Crystal & Space group & Case & Theory & Remark & Result \\
\hline
AlAg₂BSe₄ & I4̄, tetragonal & - & r2SCAN & - & compression modulus 68 GPa \\
YbB2O4 & Pbcn & at 300 K & r2SCAN & - & κ_ph 3.8 W/(m K); isotopically pure κ_ph 4.1 W/(m K); lattice thermal conductivity at a grain size of 100 nm 3.4 W/(m K); thermal diffusivity of the lattice 1.7 mm²/s; volumetric heat capacity at constant volume 2.27 MJ/(m³ K) \\
Sb2Se2S & Pnma & - & r2SCAN+rVV10 & - & compression modulus 25 GPa \\
SnCsSe₂S & P1̄, triclinic & absolute temperature 300 K & r2SCAN+rVV10 & - & frequency below which phonons contribute 50% of κ_L in 100 nm grains 29 1/cm; frequency below which phonons contribute 90% of κ_L in 100 nm grains 133 1/cm \\
In₃Ho₅ & P6₃/mcm, hexagonal & - & r2SCAN & - & Ho 5d projected DOS at the Fermi level (states/eV per Ho atom) 1.19; In 5s projected DOS at the Fermi level (states/eV per In atom) 0.026; In 5p projected DOS at the Fermi level (states/eV per In atom) 0.94 \\
BaMo₀.₂Zr₀.₈(PO₄)₂ & C2/m, monoclinic & randomly substituted solid solution & r2SCAN+U & - & atomic volume 14.9 Å^3/atom \\
bismuth (0001) on top of rhombohedral trifluoride-type aluminum fluoride (112̄0) & - & - & r2SCAN+rVV10 & - & equilibrium interfacial distance d_0 1.99 Å \\
Pd₈Ge & I4/mmm, tetragonal & - & r2SCAN & - & shear modulus μ 29.8 GPa; modulus of elasticity 84.8 GPa; Poisson's coefficient ν 0.42; crystallographic density D_x 11.5 g/cm3; hydrostatic bulk modulus 183 GPa; elastic anisotropy index Aᵁ 7.5 \\
ZrYTe₃ & C2/m, monoclinic & - & r2SCAN+rVV10 & - & absorption cross section per unit volume of a small sphere in water from 400 to 700 nm 14 μm²/μm³; absorption cross section per unit volume of a small sphere in water from 700 to 1350 nm 8.1 μm²/μm³ \\
film of rhombohedral Pd₂₀Te₇ (011̄2) on orthorhombic barium titanate (100) & - & - & r2SCAN+rVV10 & this method failed a lab check: work of separation & W_sep 0.99 J m⁻² \\
In₂HgSe₄ & I4̄, tetragonal & - & r2SCAN and r2SCAN+rVV10 & signs depend on the cell's orientation & ionic Pockels tensor component r41^ion -2.28 pm/V; ionic Pockels tensor component r63^ion -1.03 pm/V; ionic Pockels tensor component r51^ion 0.16 pm/V; ionic Pockels tensor component r13^ion 0.02 pm/V \\
CoAgS₂ & R3̄m, rhombohedral & - & HSE06 + SOC & - & undoped a-axis Seebeck coefficient at 600 K -287 μV/K; undoped a-axis Seebeck coefficient at 900 K -203 μV/K; intrinsic c-axis thermopower at 600 K -648 μV/K; intrinsic c-axis thermopower at 900 K -524 μV/K \\
MgSc₂C & P6₃/mmc, hexagonal & - & r2SCAN & - & average Bader volume of Sc 13.0 Å³; average Bader volume of Mg 33.0 Å³; average Bader volume of C 18.5 Å³ \\
crystalline MoRe on a-Al₂O₃, with 4.5 O/nm² at the interface & - & - & r2SCAN with HSE06 band edges & a learned potential made the glass; doubtful & Schottky barrier to the valence band 3.823 eV \\
Fe₂Ba₃Ge₄O₁₄ & C2, monoclinic & - & r2SCAN+U and HSE06 & signs depend on the cell's orientation & piezoelectric coefficient e14 -0.03 C/m²; piezoelectric coefficient e16 -0.22 C/m²; piezoelectric coefficient e21 -0.45 C/m²; piezoelectric coefficient e22 1.10 C/m²; piezoelectric coefficient e23 -0.15 C/m²; piezoelectric coefficient e25 0.35 C/m² \\
GaZn₂Ag & Imm2, orthorhombic & - & r2SCAN & - & interband part of Im ε(ω) at a photon energy of 0.5 eV 76; interband part of Im ε(ω) at a photon energy of 0.75 eV 92; interband part of Im ε(ω) at a photon energy of 1 eV 77; interband part of Im ε(ω) at a photon energy of 1.25 eV 49; interband part of Im ε(ω) at a photon energy of 1.5 eV 42; interband part of Im ε(ω) at a photon energy of 2 eV 24 \\
Mg2HgS3 & Fdd2 & - & HSE06 & - & calculated band gap E_g 2.75 eV \\
Bi₂Sb₂S₃Te₃ & R3̄m, rhombohedral & sheared by +2.25% between the [11̄00] and [0001] axes & optB88-vdW & - & calculated band gap E_g 0.00 eV \\
In₂Mg₅ & Cmcm, orthorhombic & - & r2SCAN & - & interband part of Im ε(ω) at a photon energy of 3 eV 6.1; interband part of Im ε(ω) at a photon energy of 5 eV 1.1 \\
Mo₂Sr₅N₇ & P1̄, triclinic & vacant N site, Wyckoff position 2i (0.47, 0.35, 0.42) & r2SCAN with HSE06 band edges & further charges may be stable & no-phonon line energy for hole trapping by the defect in charge state 0 1.50 eV; lattice relaxation energy for hole capture by the 0 charge state 0.46 eV; average vibrational quantum for hole capture by a center of charge 0 72 meV; lower-bound Huang-Rhys factor for capture of a hole by the defect with charge 0 6.3; classical barrier ΔE_b for non-radiative hole capture in the 0 charge state 0.59 eV; peak emission energy E_em for hole capture at charge 0 (if radiative) 1.04 eV \\
Li8As2Se & Immm & - & r2SCAN & - & average Bader volume of Li 3.8 Å³; average Bader volume of As 47.7 Å³; average Bader volume of Se 44.4 Å³ \\
Ca4PdAg & P4/mcc & - & r2SCAN & - & 4d orbital population per Pd atom (occupied states) 9.7; occupied Pd 4d band center relative to the Fermi level -2.97 eV; 4d orbital population per Ag atom (occupied states) 9.9; occupied Ag 4d band center relative to the Fermi level -5.08 eV \\
Zr₈ZnN₄ & I4/m, tetragonal & - & r2SCAN & - & modulus of the nitrogen nuclear quadrupole coupling e²Qq/h 0.267 MHz; highest NQR transition frequency for N 0.229 MHz \\
Zn₃Hg₂Te₅ & I4̄2d, tetragonal & - & r2SCAN+rVV10 & - & crystallographic density D_x 6.72 g/cm3; ΔE vs. competing phases 5 meV atom⁻¹; cohesive energy 2.28 eV/atom \\
Ga₂Pt₄Ca₃ & C2/m, monoclinic & - & r2SCAN & - & single-crystal elastic constant C11 107 GPa; single-crystal elastic constant C12 61.1 GPa; single-crystal elastic constant C13 64.6 GPa; single-crystal elastic constant C22 180 GPa; single-crystal elastic constant C23 74.0 GPa; single-crystal elastic constant C33 134 GPa \\
Zr₃N & R3̄c, rhombohedral & - & r2SCAN & - & crystallographic density D_x 6.55 g/cm3; ΔE vs. competing phases 13 meV atom⁻¹; cohesive energy 6.49 eV/atom; total DOS at the Fermi energy 0.78 per eV per atom \\
Pt₅MnTi₄ & Pmmm, orthorhombic & - & r2SCAN & - & maximum ρλ over the transport axes 24.9 ×10⁻¹⁶ Ω m²; transport spin polarization P_t -3 % \\
SrMg4Ag2 & P42/mnm & (001) surface, 11.4 Å film & vdW-DF-C09 & doubtful: it includes the strain energy of another functional's geometry & surface energy per unit area 1.07 J m⁻² \\
RuTb₂B₆ & Pbam, orthorhombic & - & r2SCAN & - & average Bader volume of Tb 13.8 Å³; average Bader volume of Ru 14.7 Å³; average Bader volume of B 9.1 Å³ \\
Ga₄InCu₃Ca₂ & P4̄m2, tetragonal & - & r2SCAN & - & CIELAB lightness L* 84; CIELAB a* (+ red, − green) -2; b* 15; C* (CIELAB color) 15 \\
Sr₂BN₂F & Pnma, orthorhombic & vacant F site & r2SCAN with HSE06 band edges & - & (+1/0) donor level above the valence band 2.24 eV; donor ionization energy (+1/0) 1.50 eV; acceptor ionization energy (0/-1) 3.56 eV; (0/-1) acceptor level below the conduction band 0.18 eV \\
Ir₅Sr₂B₄ & Fmmm, orthorhombic & - & r2SCAN & - & compression modulus 193 GPa \\